Calculated properties

Compound & Space group & Functional & Remark & Result \\
\hline
NaDyTi2O6 & Pmn21 & DFT-r2SCAN & 4f moments left out & net magnetic moment 0.00 μB per atom \\
ordered Zr0.5Ti0.5Mn & P4/mmm & DFT-r2SCAN & - & colour CIELAB (L*) 71; colour CIELAB (a*) 3; colour CIELAB (b*) -1; colour CIELAB (C*) 3 \\